Simulation summary

crystal  symmetry  system  method  remark  result
RbSb(SO4)F2  Pna21  -  r2SCAN  -  ΔE(VB1–VB2) 0.00 eV
ordered CuIn0.5Ga0.5S2  I-4  -  r2SCAN+rVV10  -  E_f -0.67 eV per atom
Ba3Ir2O9  R-3c  at 300 K  r2SCAN  -  median mean free path of heat-carrying phonons 13 nm; median group velocity vg of the heat carriers 2.0 km s⁻¹; median τ of heat-carrying phonons 6.3 ps
Mn7FeO10Cl3  Fm-3m  -  HSE06  -  calculated electronic band gap 2.93 eV
Ba2Pd5Pt5  Pmmm  -  r2SCAN  -  Fermi-level DOS including spin-orbit effects 0.66 per eV per atom
HfSn2S4Se2  P-3m1  -  rVV10  without LO-TO splitting  maximum zone-center phonon frequency (no LO-TO splitting) 313 cm⁻¹
Fe3InSn5  P6/mmm  -  r2SCAN  -  real part of the dielectric function at 633 nm -3.5; imaginary permittivity ε″ at 633 nm 28
YSc(100) slab  Pmma  top layer YSc, then YSc  r2SCAN  -  average surface stress (fxx + fyy)/2 (positive in tension) 0.8 N/m
VIr3  Pmmn  -  r2SCAN  -  average net Bader charge per V atom 1.37 e; average net Bader charge per Ir atom -0.46 e
Hg4OF6  P63mc  -  r2SCAN  -  mean Bader basin volume V_Bader of Hg 17.6 Å³; mean Bader basin volume V_Bader of O 10.2 Å³; mean Bader basin volume V_Bader of F 12.9 Å³
SrMgAg2  R-3m  -  HSE06  -  minimum optical phonon frequency ω_min at the Γ point (imaginary modes negative) 79.92 cm⁻¹
Mg10Si3O14F4  Pnnm  -  r2SCAN  -  elastic constant C44 96.7 GPa; elastic constant C55 104 GPa; elastic constant C66 92.1 GPa
Pd2CuAu2  C2/m  -  r2SCAN  -  L* 81; a* (CIELAB colour) 1; yellowness (b*) 4; CIELAB chroma C* 5
Li2(BF4)F  I41/amd  -  r2SCAN  -  B 2p orbital occupancy per atom 0.8; centroid of the occupied B 2p PDOS (E_VBM = 0) -5.75 eV; F 2p orbital occupancy per atom 5.6; centroid of the occupied F 2p PDOS (E_VBM = 0) -2.79 eV
La3Au2Si3  Cmcm  -  r2SCAN  -  imaginary part of the dielectric constant due to interband transitions at 0.5 eV 41; imaginary part of the dielectric constant due to interband transitions at 0.75 eV 32; imaginary part of the dielectric constant due to interband transitions at 1 eV 21; imaginary part of the dielectric constant due to interband transitions at 1.25 eV 17; imaginary part of the dielectric constant due to interband transitions at 1.5 eV 19; imaginary part of the dielectric constant due to interband transitions at 2 eV 16
KBa2P5  Cmc21  -  r2SCAN+rVV10  -  EFG tensor eigenvalue Vzz for K 0.91 ×10²¹ V/m²; asymmetry parameter of the electric field gradient at K 0.34; magnitude of the K quadrupole coupling constant 1.32 MHz; highest K NQR frequency 0.673 MHz